Eliashberg theory (on r²SCAN's linear response, with PBEsol's spin-orbit correction) gives Pt₃Ti₂ [No. 63] a γ (r2SCAN, with SOC correction if any) of 9.62 mJ/(mol K²), an anisotropic Migdal–Eliashberg critical temperature Tc (r²SCAN, SOC-corrected where applicable) of 0.6 K, an EPC constant λ of 0.46, an isotropic Migdal–Eliashberg critical temperature of 0.5 K, a r2SCAN London penetration depth λL in the clean limit, including any SOC correction of 74 nm and a ξ0 (clean limit, r2SCAN + any SOC correction) of 668 nm. SOGGA predicts that CdClSbSe₂ [No. 12] has a me* of 0.25 mₑ. r²SCAN+rVV10 predicts that AlMgOP [No. 3] has a volume of 15.1 Å³/atom. PBE0 gives a defect pair of C incorporated on the O sublattice and P incorporated on the Si sublattice (CO–PSi) in α-quartz O₂Si [No. 154] (remark: C_O–P_Si(-1) is lower with its parts further apart; C_O–P_Si(-3) has rearranged away from the named sites; the host may rearrange around C_O–P_Si(-3); C_O–P_Si(-3) may not be converged; at or just beyond a band edge in HSE06) a (3-/-) CTL above the VBM of 8.27 eV. r²SCAN gives BaCu₂ [No. 227] (on the lattice of BaPd2) an average DOS within approximately ±0.2 eV of the Fermi level of 0.329 states/eV per atom, an isotropically averaged Drude plasma energy of 2.376 eV and an orientation-averaged ρλ product of 34.19 10⁻¹⁶ Ω m². r²SCAN gives MoO₆Sr₃ [No. 148] a compression modulus of 102 GPa. GGA-PBEsol gives MoW3N2 [Pmm2] an average DOS within approximately ±0.4 eV of the Fermi level of 0.358 states/eV per atom, a maximum zone-centre phonon frequency ω_max of the modelled cell of 591.0 cm⁻¹ and an energy of mixing ΔE_mix (reference states: Mo₂N and W₂N, both in space group Pmmn) of 3.322 meV atom⁻¹. r²SCAN+rVV10 predicts that Tl3BrF2 [P21/m] has an elastic stiffness C11 of 28.8 GPa, an elastic stiffness C12 of 14.9 GPa, an elastic stiffness C13 of 12.5 GPa, an elastic stiffness C22 of 33.1 GPa, an elastic stiffness C23 of 13.7 GPa and an elastic stiffness C33 of 27.6 GPa.